DFT results

Compound; Symmetry; Functional; Remark; Result
Cd3HgS2Se2; R3m; DFT-PBEsol; -; "unit cell volume (hexagonal axes) 636.8 Å³; number of atoms in the cell 24"
stannite-type Cu2HgSiTe4; -; PET-OMAD-S (machine-learned potential); -; unit cell volume (Z = 2) 440.2 Å³
Ag2SSeSnTe; Cc; HISS; -; "unit cell volume 679.9 Å³; number of atoms in the cell 24; volume per atom 28.33 Å³"
CoFe14Ge; Cmmm; DFT (r2SCAN); -; "unit cell volume 377.3 Å³; number of atoms in the cell 32"
BaB2SiTe6; P1; hybrid DFT (HSE06); -; unit cell volume (10 atoms) 292.5 Å³
MoRh2Al2Ge3; P-1; DFT (r2SCAN); -; unit cell volume (Z = 2) 246.9 Å³
CdCs4Pb2Zn; C2/m; DFT-PBEsol; -; "unit cell volume 709.7 Å³; number of formula units Z 2; volume per atom 44.36 Å³"
GeMoO2; P-1; DFT (r2SCAN); -; "unit cell volume 203.8 Å³; number of atoms in the cell 16"
AlO4Ta; C2/c; hybrid DFT (HSE06); doubtful; unit cell volume (24 atoms) 228.2 Å³
Se2S; C2; PET-MAD-S 1.6+D3(BJ) (machine-learned potential); doubtful: it relaxed to a cell whose proportions differ from the given one's by over 8%; "unit cell volume (Z = 2) 162.6 Å³; volume per atom 27.11 Å³"
GeNiV; P21/m; DFT (r2SCAN); -; "unit cell volume (Z = 6) 236.5 Å³; volume per atom 13.14 Å³"
F2Fe2O3Rb2; C2/m; PBE+U; -; "unit cell volume 700.2 Å³; number of atoms in the cell 36; volume per atom 19.45 Å³"